| formula | space group | method | unit cell volume [Å³] | number of atoms in the cell |
|---|---|---|---|---|
| LaTaO₄ | Pbca | GGA-PBEsol | 654.1 | 48 |
| BaLaAu₂Sn₂ | P-3m1 | PET-OMat-S (machine-learned potential) | 174.8 | 6 |